Simulation summary

h-boron nitride [P63/mmc], complex formed by boron on the nitrogen site and carbon on the nitrogen site / PBE0 / binding energy (positive if they attract) (B_N(0) + C_N(0) → B_N–C_N(0)) 0.67 eV / binding energy (positive if they attract) (B_N(0) + C_N(-1) → B_N–C_N(-1)) 0.07 eV / binding energy (positive if they attract) (B_N(-1) + C_N(-1) → B_N–C_N(-2)) -1.21 eV
ferroelectric orthorhombic hafnium oxide, complex formed by scandium on the hafnium site and hydrogen in an interstitial position / PBE0 / binding energy (positive if they attract) (Sc_Hf(0) + H_i(+1) → Sc_Hf–H_i(+1)) 0.27 eV / binding energy (positive if they attract) (Sc_Hf(-1) + H_i(+1) → Sc_Hf–H_i(0)) 0.44 eV / binding energy (positive if they attract) (Sc_Hf(-1) + H_i(-1) → Sc_Hf–H_i(-2)) -0.02 eV
bixbyite In2O3 [Ia-3], F on O's site next to interstitial H / DFT-HSE06 / binding energy (positive if they attract) (F_O(+1) + H_i(+1) → F_O–H_i(+2)) -0.31 eV
C [Fd-3m], Be on C's site next to Ge on C's site / DFT-HSE06 / binding energy (positive if they attract) (Be_C(0) + Ge_C(0) → Be_C–Ge_C(0)) 3.31 eV / binding energy (positive if they attract) (Be_C(-1) + Ge_C(0) → Be_C–Ge_C(-1)) 0.75 eV / binding energy (positive if they attract) (Be_C(-2) + Ge_C(0) → Be_C–Ge_C(-2)) -1.30 eV
monoclinic ZrO2 [P21/c], vacancy of O next to interstitial H / PBE0 (remark: the atom fills the vacancy) / binding energy (positive if they attract) (v_O(0) + H_i(+1) → v_O–H_i(+1)) 2.68 eV / binding energy (positive if they attract) (v_O(+1) + H_i(-1) → v_O–H_i(0)) 1.77 eV
zinc oxide, complex formed by copper on the zinc site and indium on the zinc site / DFT-HSE06 / binding energy (positive if they attract) (Cu_Zn(0) + In_Zn(+1) → Cu_Zn–In_Zn(+1)) 0.08 eV / binding energy (positive if they attract) (Cu_Zn(0) + In_Zn(+1) + e⁻ → Cu_Zn–In_Zn(0)) 0.33 eV
alpha-quartz silica, complex formed by magnesium on the silicon site and nitrogen on the oxygen site / DFT-HSE06 (remark: Mg_Si–N_O can rearrange into a lower defect; the host may rearrange around Mg_Si(+1); a lower state of Mg_Si(+1) may be missing) / binding energy (positive if they attract) (Fermi level at the valence band's top) 4.66 eV
HfZrO4 [Pc], W on Hf's site next to a vacancy of Zr, an ordered alloy / DFT-r2SCAN (remark: the host may rearrange around W_Hf–v_Zr(+1); the host may rearrange around v_Zr(-1); v_Zr can rearrange into a lower defect; a level of W_Hf–v_Zr may be missing) / binding energy (positive if they attract) (W_Hf(+2) + v_Zr(-1) → W_Hf–v_Zr(+1)) 0.87 eV
alpha-Al2O3 [R-3c], Si on Al's site next to Zn on Al's site / DFT-r2SCAN (remark: some electrons of Si_Al–Zn_Al(-4) may be the host's own; Si_Al–Zn_Al(-4) may not be converged; some electrons of Si_Al(-3) may be the host's own) / binding energy (positive if they attract) (Si_Al(-3) + Zn_Al(-1) → Si_Al–Zn_Al(-4)) -0.60 eV
4H-silicon carbide, complex formed by arsenic on the silicon site and oxygen in an interstitial position / DFT-HSE06 / binding energy (positive if they attract) (Fermi level at the valence band's top) -0.30 eV / binding energy (positive if they attract) (Fermi level at mid-gap) 0.07 eV / binding energy (positive if they attract) (Fermi level at the conduction band's bottom) 0.72 eV / binding energy (positive if they attract) (between neutral defects) 0.21 eV
aluminum nitride, complex formed by oxygen on the nitrogen site and sulfur on the nitrogen site / DFT-HSE06 / binding energy (positive if they attract) (Fermi level at the valence band's top) -0.46 eV / binding energy (positive if they attract) (Fermi level at mid-gap) -0.46 eV / binding energy (positive if they attract) (Fermi level at the conduction band's bottom) 0.93 eV / binding energy (positive if they attract) (between neutral defects) 1.55 eV
beta-Ga2O3 [C2/m], N on O's site next to Zn on Ga's site / PBE0 (remark: N_O–Zn_Ga(+1) is lower with its parts further apart; N_O–Zn_Ga(+1) has rearranged away from the named sites; the host may rearrange around N_O–Zn_Ga(+1)) / binding energy (positive if they attract) (N_O(+2) + Zn_Ga(-1) → N_O–Zn_Ga(+1)) 1.03 eV